Calculated properties

With DFT-LDA, we obtain for Ti4PdAg [Cmmm] a cell volume of 187.2 Å³ and a number of atoms in the cell of 12.